First-principles data

Formula	Symmetry	Method	Remark	Total magnetic moment per atom [μB per atom]
YCoGa	Pnma	DFT-r2SCAN	-	0.0
MnBeTe₂	Cm	DFT-HSE06	not the ground state	1.2
GeSb₂Se₅	P1̄	HSE06+D3	-	0.0
La3Zn4Al2	C2/m	DFT-r2SCAN	-	0.2